According to PBEsol, ScHf2As (Cmcm) has a density of states within about 0.4 eV of the Fermi level of 0.786 states/eV per atom.